Computed values

Formula	Symmetry	Method	Result
rhombohedral Ba2TiO3(TeO3)	R3	r²SCAN	magnetic moment 0.00 μB/formula unit
NaYAsBr	P4/mmm	r²SCAN	total spin moment per formula unit 0.00 μB
GdAuAs2	Cmce	PBE+U	magnetic moment 0.00 μB per formula unit
triclinic Ba6Mg11F34	P-1	r²SCAN	magnetic moment 0.00 μB per formula unit
trigonal MgBe2N2	P-3m1	r²SCAN	magnetic moment 0.00 μB/formula unit
triclinic CoGa2O5	P-1	r2SCAN+U	total magnetic moment per formula unit 0.00 μB
monazite-type lanthanum arsenate	-	r²SCAN	magnetic moment 0.00 μB/formula unit
tetragonal Tc5Si3	I4/mcm	r²SCAN	magnetic moment 0.00 μB/formula unit
Ba3SiTe3Se2	Pccn	SCAN	net moment 0.00 μB/formula unit
CsAgFeCrV2O9	P21/m	r²SCAN	magnetic moment per formula unit 0.00 μB
KMg2AlSe4	I-42m	r2SCAN+rVV10	magnetic moment 0.00 μB/formula unit
trigonal ZnPtTeO6	P321	r²SCAN	magnetic moment per formula unit 0.00 μB
monoclinic Rb3Ag2GaS4	P21/c	r2SCAN+rVV10	magnetic moment 0.00 μB per formula unit
triclinic RbLi3SiO4	P-1	r²SCAN	magnetic moment 0.00 μB/formula unit
tetragonal Y3Fe4Ni2Ge6	I4/mmm	PBEsol	magnetic moment 0.00 μB/formula unit
rhombohedral Cs3(CO3)F	R-3c	r²SCAN	magnetic moment 0.00 μB/formula unit
tetragonal Sr2HfRuO6	I4/m	PW91	net magnetic moment 2.0 μB per formula unit
trigonal MgS (magnesium sulfide)	P3m1	r²SCAN	net magnetisation per formula unit 0.00 Bohr magnetons
orthorhombic ZnBe2O3	Imm2	HSE06	net magnetic moment 0.00 μB/formula unit
orthorhombic Sc2TiO5	Cmcm	r2SCAN+U+rVV10	net moment 0.00 μB/formula unit
orthorhombic Po2O3(SO4)	Pmn21	r²SCAN	total magnetic moment 0.00 μB/formula unit
tetragonal SrVRuAs2	I-4m2	r²SCAN	total spin moment 0.00 μB per formula unit
AgCuRhO4	Imma	r²SCAN	total magnetic moment 0.99 μB/formula unit
hexagonal LaHBr2	P63/mmc	rev-vdW-DF2	net magnetic moment 0.00 μB/formula unit